Ca2MnI6 (P-31m) by CAM-B3LYP (remark: another spin order may be lower) → total magnetic moment 5.00 μB/formula unit